formula; space group; functional; r2SCAN Sommerfeld coefficient [mJ/(mol K²)]
AlZnTi2; P4/mmm; r2SCAN with the coupling to phonons; 11.64